First-principles data

AgCuIn2S4 (I-42m), Ho on Ag's site; DD-RSH-CAM (remark: further charges may be stable; 4f levels left out); (1+/2+) level relative to the valence band maximum: 1.45 eV; (1+/2+) level's depth below the conduction band minimum: 0.06 eV; (0/1+) level relative to the valence band maximum: 1.49 eV; (0/1+) level's depth below the conduction band minimum: 0.01 eV
La6O8Se (R-3); r²SCAN; incompressibility: 57 GPa
Au₂AgLa₂ (P4/mbm, tetragonal); r²SCAN; hyperbolic bandwidth: 0.00 eV; average interband dielectric loss factor ε″ over the 800–2500 nm band: 35
Y8Si3Te4Se (R-3m); r2SCAN+rVV10; plasma frequency: 3.31 eV; √⟨v_F²⟩: 6.49 ×10⁵ m/s; ρ0 × λ: 29.9 ×10⁻¹⁶ Ω m²; lowest Drude plasma frequency: 2.94 eV; maximum plasma energy ħω_p: 3.48 eV; resistivity scaling figure of merit ρλ for the best axis: 27.8 ×10⁻¹⁶ Ω m²
AgBa₂Sb (Fm3̄m, cubic), Sb-site vacancy; HSE; (0/1+) level relative to the valence band maximum: 0.48 eV; (0/1+) level's depth below the conduction band minimum: 0.00 eV
Hf3Zn2Al3 (Cmcm); r²SCAN; unscreened Drude ħω_p: 2.89 eV; minimum Drude plasma frequency over polarization directions: 2.71 eV; ħω of the lowest plasmon: 15.98 eV; percentage of solar radiation absorbed by an opaque slab: 45 %; VLT (10 nm film): 26 %; hyperbolic bandwidth: 0.00 eV
Hf2V3Ag (R-3m); MACE-MPA-0 (machine-learned potential); Hill shear modulus: 42.06 GPa; E_Hill: 113.8 GPa; elastic constant C11: 182.3 GPa; elastic constant C12: 126.6 GPa; elastic constant C13: 85.56 GPa; elastic constant C33: 202.3 GPa
W₃V₃B₈ (Pmm2, orthorhombic); r²SCAN; mean Bader charge on vanadium atoms: 1.27 e; mean Bader charge on tungsten atoms: 0.74 e; mean Bader charge on boron atoms: -0.75 e
Al₃AgP₂S₂ (Pmc2₁, orthorhombic); r²SCAN; net spin moment: 0.00 μ_B/atom
Cd₃SeS₂ (Fdd2, orthorhombic); AMSET without the carriers' screening of phonons (r2SCAN's bands fitted to HSE06's, with spin-orbit coupling); AMSET-calculated electron mobility μe at 600 K: 102 cm² V⁻¹ s⁻¹; (S²σ)_max (n-type, T = 600 K, AMSET): 3.6 μW/(cm K²); n-type Seebeck coefficient S (10¹⁹ cm⁻³, 600 K, AMSET): -165 uV/K; peak dimensionless figure of merit for electron carriers at 600 K with an assumed phonon thermal conductivity κph: 0.18; μe (AMSET, 600 K, second-best axis): 99 cm² V⁻¹ s⁻¹; inverse electron lifetime due to polar phonons in the impurity-free crystal at 600 K: 97.9 per ps
Pt₂Ni₂Fe₃ (C2/m, monoclinic); r²SCAN; C11: 285 GPa; C12: 201 GPa; C13: 132 GPa; C22: 237 GPa; C23: 177 GPa; C33: 314 GPa
Rh₅Ta₂Ge (Pbam, orthorhombic); r²SCAN; average interband dielectric loss factor ε″ over the 800–2500 nm band: 28